r²SCAN run on cubic PtBiAs (space group P213) finished: unit cell volume = 261.2 Å³, number of formula units Z = 4